r2SCAN+rVV10 and r2SCAN predicts that Hg(IO3)2 (P21) has a position of the strongest infrared absorption band of 662 cm⁻¹, an integrated molar absorption coefficient of the strongest IR band of 1388 km/mol, a sum of infrared (IR) band intensities of 6458 km/mol and a highest LO frequency of the IR-active modes of 796 cm⁻¹.
PBEsol+U predicts that CuFeP2O7 (P1) has a position of the strongest infrared absorption band of 1009 cm⁻¹, an integrated molar absorption coefficient of the strongest IR band of 2352 km/mol, a sum of infrared (IR) band intensities of 11463 km/mol and a highest LO frequency of the IR-active modes of 1186 cm⁻¹.
r2SCAN meta-GGA gives O4 Sn1 Sr2 (Pbam) a position of the strongest infrared absorption band of 281 cm⁻¹, an integrated molar absorption coefficient of the strongest IR band of 1498 km/mol, a sum of infrared (IR) band intensities of 4253 km/mol and a highest LO frequency of the IR-active modes of 633 cm⁻¹.
r2SCAN meta-GGA predicts that scheelite-type AgIO₄ has a position of the strongest infrared absorption band of 779 cm⁻¹, an integrated molar absorption coefficient of the strongest IR band of 722 km/mol, a sum of infrared (IR) band intensities of 1728 km/mol and a highest LO frequency of the IR-active modes of 807 cm⁻¹.
r2SCAN+rVV10 and r2SCAN predicts that S2 Sn1 (R3̄m) has a position of the strongest infrared absorption band of 209 cm⁻¹, an integrated molar absorption coefficient of the strongest IR band of 1111 km/mol, a sum of infrared (IR) band intensities of 1184 km/mol and a highest LO frequency of the IR-active modes of 359 cm⁻¹.
r2SCAN and HSE06 gives Ag1 F4 Pd1 (C2/m) a position of the strongest infrared absorption band of 523 cm⁻¹, an integrated molar absorption coefficient of the strongest IR band of 722 km/mol, a sum of infrared (IR) band intensities of 1391 km/mol and a highest LO frequency of the IR-active modes of 593 cm⁻¹.
r2SCAN+U and HSE06 predicts that Ni1 O10 U3 (P1̄) has a position of the strongest infrared absorption band of 721 cm⁻¹, an integrated molar absorption coefficient of the strongest IR band of 2811 km/mol, a sum of infrared (IR) band intensities of 15549 km/mol and a highest LO frequency of the IR-active modes of 925 cm⁻¹.